{"formula": "La₃Ag₃Al₂", "sg": "Pm, no. 6", "xc": "r2SCAN", "remark": "the magnetic order is undecided", "total spin moment [μB/formula unit]": 0.30}
{"formula": "CoNi₂", "sg": "P3̄m1, no. 164", "xc": "r2SCAN+rVV10", "total spin moment per formula unit [μB]": 3.21}
{"formula": "Fe6Co6PtNi", "sg": "P4mm", "xc": "r2SCAN", "remark": "another spin order may be lower", "net moment [μB per formula unit]": 30.06}
{"formula": "hexagonal samarium(III) phosphate", "xc": "r2SCAN+rVV10", "remark": "4f moments left out", "total spin moment [μB/formula unit]": 0.00}
{"formula": "Cr₂Ag₂SbS₆", "sg": "C2/m, no. 12", "xc": "HSE06", "remark": "other calculations of this phase find no net moment", "magnetic moment per formula unit [μB]": 5.00}
{"formula": "Mg₆Ni₁₆As₇", "sg": "Fm3̄m, no. 225", "xc": "r2SCAN", "total magnetic moment [μB/formula unit]": 0.00}
{"formula": "Mn2RuGaN", "sg": "P4/mmm", "xc": "TPSS", "remark": "another spin order may be lower", "total spin moment [μB/formula unit]": 4.77}
{"formula": "Nb₂BSe", "sg": "P6₃/mmc, no. 194", "xc": "PBEsol", "total magnetic moment [μB/formula unit]": 0.00}
{"formula": "Mn₄Ta₂O₉", "sg": "P3̄c1, no. 165", "xc": "r2SCAN+U", "magnetic moment [μB/formula unit]": 0.00}
{"formula": "Ca₃FeCu₂O₆", "sg": "C2/m, no. 12", "xc": "r2SCAN", "remark": "another spin order may be lower", "net moment [μB/formula unit]": 3.51}
{"formula": "Ta₅Se₂", "sg": "I4/mmm, no. 139", "xc": "vdW-DF-cx", "total spin moment per formula unit [μB]": 0.00}
{"formula": "Co7Rh", "sg": "Imm2", "xc": "r2SCAN", "remark": "another spin order may be lower", "magnetic moment [μB/formula unit]": 13.46}
{"formula": "NiHfO4", "sg": "P2/c", "xc": "r2SCAN", "total spin moment per formula unit [μB]": 0.00}
{"formula": "BaLa₁₀Ru₇Rh₃Si₈O", "sg": "Amm2, no. 38", "xc": "r2SCAN", "remark": "the magnetic order is undecided", "net magnetic moment [μB/formula unit]": 1.02}
{"formula": "FeB-type HfB", "sg": "Pnma", "xc": "LDA", "total magnetic moment per formula unit [μB]": 0.00}
{"formula": "AgPtSe₂", "sg": "P2/m, no. 10", "xc": "r2SCAN+rVV10", "magnetic moment [μB/formula unit]": 0.00}
{"formula": "Sc₂MnRh₅B₂", "sg": "P4/mbm, no. 127", "xc": "PBE", "magnetic moment [μB/formula unit]": 0.00}
{"formula": "LaScF₆", "sg": "C2, no. 5", "xc": "r2SCAN", "net moment [μB per formula unit]": 0.00}
{"formula": "mercury thioindate thiospinel", "xc": "r2SCAN", "total magnetic moment [μB per formula unit]": 0.00}
{"formula": "Cs2PdP2", "sg": "Cmcm", "xc": "r2SCAN", "total magnetic moment per formula unit [μB]": 0.00}
{"formula": "Pd3Se2", "sg": "R32", "xc": "r2SCAN", "total spin moment [μB per formula unit]": 0.00}
{"formula": "TaNb3Mn2Ru6", "sg": "I4mm", "xc": "MS-PBEl", "remark": "another spin order may be lower", "total spin moment [μB/formula unit]": 8.90}
{"formula": "corundum-type divanadium trioxide", "sg": "R3̄c, no. 167", "xc": "r2SCAN", "net moment [μB/formula unit]": 0.00}
{"formula": "VPdPt2", "sg": "P4/mmm", "xc": "PBEsol", "magnetic moment [μB per formula unit]": 1.19}
{"formula": "SiC", "sg": "P-3m1", "xc": "PBE", "magnetic moment [μB/formula unit]": 0.00}
{"formula": "Cr23C6-type Fe₂₃B₆", "xc": "r2SCAN", "total magnetic moment [μB per formula unit]": 57.40}
{"formula": "Cr3AlB4", "sg": "Pmmm", "xc": "r2SCAN", "remark": "the magnetic order is undecided", "total spin moment [μB per formula unit]": 0.00}
{"formula": "YAcNpO₆", "sg": "P3̄1c, no. 163", "xc": "r2SCAN", "total magnetic moment [μB per formula unit]": 1.00}
{"formula": "BaMnZnF₆", "sg": "P312, no. 149", "xc": "PBEsol", "magnetic moment per formula unit [μB]": 5.00}
{"formula": "Ru2Co3Ni", "sg": "P3m1", "xc": "HSE06", "remark": "doubtful: the cells may be in different spin or electronic states, so their differences needn't come from the stated change; another spin order may be lower", "net magnetic moment [μB/formula unit]": 6.85}
{"formula": "Mg₃Ti₅C₂O₄", "sg": "P3m1, no. 156", "xc": "r2SCAN", "magnetic moment [μB per formula unit]": 0.00}
{"formula": "RuCoCu₂Al₂", "sg": "Fmm2, no. 42", "xc": "r2SCAN+rVV10", "remark": "another spin order may be lower", "total magnetic moment [μB/formula unit]": 2.83}